| Compound | Symmetry | System | Theory | Remark | Result |
|---|---|---|---|---|---|
| amorphous Hf58Si32Lu10 oxide | - | - | r2SCAN | a learned potential made the glass | static k value 12.134 |
| BaSrIr2Si2 | P4mm | - | r2SCAN+rVV10 | - | modulus of rigidity 31.3 GPa; Young's modulus E 74.8 GPa; Poisson ratio (ν) 0.19; D_calc 7.11 g/cm3; K 25.4 GPa; elastic anisotropy (universal index) 5.0 |
| CuNO3 | R-3c | Ag substituting for Cu (AgCu), substituted fraction x = 1/8 | PBEsol | - | strong optical absorption onset E_onset at 10 μm⁻¹ 0.908 eV; reflectivity R(λ = 589 nm) 42.98 %; refractive index at a wavelength of 589 nm 1.588; extinction coefficient at 589 nm 2.107; refractive index at a wavelength of 193 nm 1.521; extinction coefficient at 193 nm 0.704 |
| MnInPuCl6 | P-31c | - | r2SCAN+U+rVV10 | - | E_hull 63 meV atom⁻¹; D_calc 3.86 g/cm3; spin-orbit-corrected formation energy per atom -1.766 eV per atom |
| Ca2La2Pd2CuAg | Cm | under an applied pressure of 1.5 GPa | MS-B86bl | - | near-Fermi-level density of states (DOS, window half-width ≈ 0.2 eV) 0.663 states/eV per atom |
| Rb2NaScBr6 | Fm-3m | - | r2SCAN+rVV10 shifted to the HSE06 gap | - | static refractive index n(0) 1.77; ε∞ 3.14; refractive index at a wavelength of 589 nm 1.81; Abbe number Vd 26; lowest photon energy with direct absorption coefficient α_dir ≥ 1 μm⁻¹ 4.64 eV; calculated offset of the absorption onset above the band gap 0.12 eV |
| NaHgPO4 | Cmcm | As substituting for O (AsO) (site 2 of 2), substituted fraction x = 1/16 | r2SCAN | - | cell spin magnetic moment 1 μB; maximum local spin moment 0.401 μB |
| Sc4PdZn2Ga | R-3m | - | r2SCAN | - | Sc 3d PDOS at EF (states/eV/Sc atom) 0.80; Pd 4d PDOS at EF (states/eV/Pd atom) 0.18; Zn 3d PDOS at EF (states/eV/Zn atom) 0.014; Ga 4s PDOS at EF (states/eV/Ga atom) 0.007; Ga 4p PDOS at EF (states/eV/Ga atom) 0.25 |